Crystal; Symmetry; Case; Method; Remark; Result
β-Mn-type Co2Mo3N; -; -; DFT (r2SCAN); -; "ε1 at 633 nm 0.68; absorptive part ε2 of the complex permittivity for 633 nm light 38"
FO3PSn; P21/c, #14; -; r²SCAN+rVV10; -; "average Bader volume per Sn atom 24.1 Å3; average Bader volume per P atom 2.7 Å3; average Bader volume per O atom 15.0 Å3; average Bader volume per F atom 15.0 Å3"
film of Sn (100) on MoC (10-10); -; -; r²SCAN+rVV10; -; "work per unit area to separate the interface into two free surfaces 2.06 J/m2; minimum atom–atom distance between film and substrate 2.23 Å; V_CPD -1.27 eV"
1T-Te2Zr; -; -; r²SCAN+rVV10; may be too low, without LO-TO splitting; highest lattice vibrational frequency 225 1/cm
yttrium chromium sulfide YCr2S4; Imma, #74; -; hybrid DFT (HSE06); -; calculated Eg (direct) 1.96 eV
BaO2H2 (001) on a hexagonal GaN (10-10) substrate; -; -; r²SCAN+rVV10 with HSE06 band edges; -; "valence band offset (film relative to the substrate) -1.77 eV; conduction band offset (film relative to the substrate) 1.51 eV"
La-Sc-Ag-Ga compound LaScAgGa; F-43m, #216; -; DFT (r2SCAN); -; compression modulus 68 GPa
InAl2P3; Cc; interstitial P; hybrid DFT (HSE06); -; "(0/+) charge transition level above the VBM 1.16 eV; (0/+) charge transition level below the CBM 1.16 eV; (-/0) charge transition level above the VBM 1.27 eV; (-/0) charge transition level below the CBM 1.05 eV"